CaPS3 (space group R-3), sheet, 2 layers
functional: HSE06+D3
cleaving energy: 0.19 J m⁻²

S2 Se4 Sn2 Ti1 (space group C2/m), 2D sheet, 2-layer slab
functional: rVV10
cleaving energy: 0.39 J m⁻²

Sb2SeTe2 (space group C2/m), sheet, 2 layers
functional: PET-OMAD-S+D3(BJ) (machine-learned potential)
cleaving energy: 0.75 J m⁻²

I1 Te1 V1 (space group P2$_1$/m), 2D sheet, 1 monolayer
functional: HSE06+D3
cleaving energy: 0.23 J m⁻²

Hf1 S2 Sn1 Te2 (space group P2/m), 2D sheet, 2-layer slab
functional: r²SCAN+D3(BJ)
cleaving energy: 0.31 J m⁻²

ordered WSe$_{0.5}$Te$_{1.5}$ (space group Pmc2$_1$), 2D sheet, 1 monolayer
functional: rVV10
cleaving energy: 0.46 J m⁻²

F2 Hf1 O6 P2 (space group P$\bar{3}$m1), 2D sheet, 3-layer slab
functional: HSE06+D3
cleaving energy: 0.20 J m⁻²

Au1 P1 S2 (space group Pm), 2D sheet, 1 monolayer
functional: DFT-LDA
cleaving energy: 0.27 J m⁻²

Ge1 Sc1 Se3 (space group Cmc2$_1$), 2D sheet, 1 monolayer
functional: vdW-DF-C09
cleaving energy: 0.33 J m⁻²

Br2 Nb1 S2 (space group C2/m), 2D sheet, 2-layer slab
functional: rVV10
cleaving energy: 0.31 J m⁻²

Te2 Ti3 (space group I4/mmm), 2D sheet, 3-layer slab
functional: rVV10
remark: doubtful
cleaving energy: 0.55 J m⁻²

Nb3S4 (space group P-3m1), sheet, 2 layers
functional: vdW-DF3-opt2
cleaving energy: 0.41 J m⁻²

ordered Sb$_2$S$_{0.5}$Te$_{2.5}$ (space group Cm), 2D sheet, 3-layer slab
functional: r²SCAN+D4
cleaving energy: 0.25 J m⁻²

HfSHBr (space group R3m), sheet, 2 layers
functional: rev-vdW-DF2
cleaving energy: 0.47 J m⁻²

S5 Te1 Zr3 (space group P31m), 2D sheet, 3-layer slab
functional: r²SCAN+D3(BJ)
cleaving energy: 0.32 J m⁻²

Pd1 Te6 V2 (space group C2/m), 2D sheet, 2-layer slab
functional: rVV10
cleaving energy: 0.56 J m⁻²

Ga2TeS (space group P63mc), sheet, 1 layer
functional: DFT-LDA
cleaving energy: 0.16 J m⁻²

Er1 I1 Se1 (space group Pmmn), 2D sheet, 2-layer slab
functional: r²SCAN+D3(BJ)
remark: not the ground state; doubtful: the cells may be in different spin or electronic states, so their differences needn't come from the stated change
cleaving energy: -0.69 J m⁻²

Cl1 Cr1 S1 (space group P3m1), 2D sheet, 1 monolayer
functional: DFT-LDA
cleaving energy: 0.15 J m⁻²

Pt3 S4 Se4 Sn1 (space group Cm), 2D sheet, 2-layer slab
functional: PET-OMat-S+D3(BJ) (machine-learned potential)
cleaving energy: 0.45 J m⁻²

ordered GaSe$_{0.75}$S$_{0.25}$ (space group Pmc2$_1$), 2D sheet, 2-layer slab
functional: PET-OMat-S+D3(BJ) (machine-learned potential)
cleaving energy: 0.30 J m⁻²

β-TeI (space group C2/m), 2D sheet, 1 monolayer
functional: PET-MAD-S 1.6+D3(BJ) (machine-learned potential)
cleaving energy: 0.24 J m⁻²

Se4 Sn1 Zr1 (space group Imm2), 2D sheet, 2-layer slab
functional: rVV10
cleaving energy: 0.44 J m⁻²

Nb1 Se1 Ti1 (space group P4/nmm), 2D sheet, 1 monolayer
functional: r²SCAN+rVV10
cleaving energy: 0.51 J m⁻²

Bi2 O1 S2 (space group C2/m), 2D sheet, 2-layer slab
functional: r²SCAN+D3(BJ)
cleaving energy: 0.49 J m⁻²